Computed values

compound & space group & functional & remark & result \\
\hline
CaCeO3 & Pnma & DFT (r2SCAN) & - & volume of the conventional unit cell (20 atoms) 295.8 Å³ \\
LiCo2O4 & Imma & PET-OMat-S (machine-learned potential) & not the ground state & conventional cell volume 264.4 Å³; number of atoms in the cell 28 \\
Ga$_2$Te$_5$ (digallium pentatelluride) & I4/m & PET-OMAD-S (machine-learned potential) & - & conventional cell volume 419.9 Å³; number of atoms in the cell 14 \\
scandium gallium oxide (Sc$_3$GaO) & Pm$\bar{3}$m & MACE-MPA-0 (machine-learned potential) & - & volume of the conventional unit cell (Z = 1) 83.74 Å³ \\
lead tin sulfide (Pb$_2$SnS$_3$) & Imm2 & optB86b-vdW & - & unit cell volume 308.7 Å³; number of formula units Z 2 \\
vanadium tantalum selenide (VTaSe$_4$) & Cmmm & PET-OMat-S (machine-learned potential) & - & unit cell volume 272.9 Å³; number of atoms in the cell 12 \\
Ba8Cu8O19 & P1 & DFT (r2SCAN) & - & unit cell volume 515.2 Å³; number of formula units Z 1 \\
matlockite-type BaFBr & P4/nmm & DFT (PBEsol) & - & volume of the conventional unit cell (Z = 2) 146.5 Å³ \\
B2 TiPt & Pm$\bar{3}$m & DFT (r2SCAN) & - & cell volume V 31.65 Å³; number of atoms in the cell 2; volume per atom 15.83 Å³ \\
cesium lead vanadium selenide (CsPbVSe$_4$) & P$\bar{1}$ & r2SCAN+rVV10 & - & volume of the conventional unit cell 453.2 Å³; number of atoms in the cell 14; volume per atom 32.37 Å³ \\
cristobalite-type BPO4 & I-4 & r2SCAN0 & - & cell volume V (Z = 2) 125.0 Å³; volume per atom 10.42 Å³ \\
Ba1 F4 O1 Ti1 & Pca2$_{1}$ & DFT (r2SCAN) & - & unit cell volume (Z = 4) 424.2 Å³; volume per atom 15.15 Å³ \\
Cd4SeS3 & Pm-3m & DFT (LDA) & - & cell volume V 160.9 Å³; number of formula units Z 1; volume per atom 20.12 Å³ \\
wurtzite AlSb & P63mc & PBEsol+D3 & - & unit cell volume 114.8 Å³; number of formula units Z 2 \\
potassium sodium oxide (KNa$_3$O$_2$) & P$\bar{4}$m2 & DFT (r2SCAN) & - & unit cell volume (6 atoms) 95.23 Å³ \\
intermetallic TaMo$_8$ & I4/mmm & hybrid DFT (HSE06) & - & unit cell volume (18 atoms) 281.7 Å³; volume per atom 15.65 Å³ \\